## orthorhombic SnNiS (Pca2$_1$, No. 29)
DFT (r2SCAN) results
centroid of the occupied S 3p PDOS (E$_F$ = 0): -4.10 eV

## rhombohedral Sn$_3$FeNa$_3$S$_8$ (R$\bar{3}$m, No. 166)
DFT (r2SCAN) results
centroid of the occupied S 3p PDOS (E$_F$ = 0): -3.65 eV

## cubic Y$_3$CBi (Pm$\bar{3}$m, No. 221)
DFT (r2SCAN) results
centroid of the occupied Bi 6p PDOS (E$_F$ = 0): -3.57 eV

## BaPb2As2 (R-3m)
r²SCAN+rVV10 results
centroid of the occupied As 4s PDOS (E$_F$ = 0): -10.51 eV
electron occupation of the 4p subshell per arsenic atom: 4.1
centroid of the occupied As 4p PDOS (E$_F$ = 0): -2.38 eV

## monoclinic ZrY$_5$Sb$_6$ (C2/m, No. 12)
r²SCAN+rVV10 results
centroid of the occupied Sb 5p PDOS (E$_F$ = 0): -2.76 eV

## rhombohedral Cr$_4$InCuS$_8$ (R3m, No. 160)
DFT (r2SCAN) results
centroid of the occupied Cr 3d PDOS (E$_F$ = 0): -2.44 eV
electron occupation of the 3p subshell per sulfur atom: 4.7
centroid of the occupied S 3p PDOS (E$_F$ = 0): -3.42 eV

## monoclinic UZnKTe$_3$ (P2$_1$/m, No. 11)
r²SCAN+rVV10 results
centroid of the occupied U 5f PDOS (E$_F$ = 0): -0.71 eV
electron occupation of the 5s subshell per tellurium atom: 1.8
centroid of the occupied Te 5s PDOS (E$_F$ = 0): -11.82 eV
electron occupation of the 5p subshell per tellurium atom: 4.7
centroid of the occupied Te 5p PDOS (E$_F$ = 0): -3.25 eV

## monoclinic Bi$_5$Sn$_2$Ba$_5$ (C2/m, No. 12)
r²SCAN+rVV10 results
centroid of the occupied Bi 6s PDOS (E$_F$ = 0): -10.76 eV
electron occupation of the 6p subshell per bismuth atom: 4.2
centroid of the occupied Bi 6p PDOS (E$_F$ = 0): -2.07 eV